DFT results

Q: What does r²SCAN+rVV10 give for a disordered solid solution of Cd0.625Pb0.375S [P63/mmc] (remark: The cell didn't keep the structure that is given, since the atoms of one kind of site moved 0.66 Å together, its atoms lie 0.49 Å (rms) from their sites and it was strained by 34%, so its values are those of a distorted form)?
A: The mean lengths of the given structures bonds (Cd–S) is 2.76 Å and the mean lengths of the given structures bonds (Pb–S) is 2.91 Å.

Task: estimate the r²SCAN+U result for a disordered solid solution of V0.25Cr0.75O2 [Pmma] (remark: The cell didn't keep the structure that is given, since the atoms of one kind of site moved 0.10 Å together, so its values are those of a distorted form).
Answer: mean lengths of the given structures bonds (V–O) 1.88 Å and mean lengths of the given structures bonds (Cr–O) 1.92 Å